DFT results

## tetragonal CaMg<sub>4</sub>Au<sub>2</sub> (P4<sub>2</sub>/mnm, #136)
r2SCAN meta-GGA results
permittivity at 633 nm (ε1): -20
permittivity at 633 nm (ε2): 15

## YRuAl4 (Pmma)
r2SCAN meta-GGA results
permittivity at 633 nm (ε1): 1.6
permittivity at 633 nm (ε2): 25

## cubic RhPtCuGa (F-43m, #216)
r2SCAN meta-GGA results
permittivity at 633 nm (ε1): 1.1
permittivity at 633 nm (ε2): 24

## trigonal Ti<sub>3</sub>NbGa<sub>2</sub>C<sub>2</sub> (P3m1, #156)
r2SCAN meta-GGA results
permittivity at 633 nm (ε1): 6.4
permittivity at 633 nm (ε2): 20

## AuSr2Te (Cmcm, no. 63)
r2SCAN+rVV10 results
permittivity at 633 nm (ε1): 6.1
permittivity at 633 nm (ε2): 2.2

## hexagonal Hf<sub>4</sub>C<sub>2</sub>SeS (P-6m2, #187)
r2SCAN meta-GGA results
permittivity at 633 nm (ε1): -3.2
permittivity at 633 nm (ε2): 13

## TaNb2B6 (P6/mmm)
r2SCAN meta-GGA results
permittivity at 633 nm (ε1): -14
permittivity at 633 nm (ε2): 19

## hexagonal CaMg<sub>6</sub>In<sub>4</sub> (P-6m2, #187)
r2SCAN meta-GGA results
permittivity at 633 nm (ε1): -11
permittivity at 633 nm (ε2): 36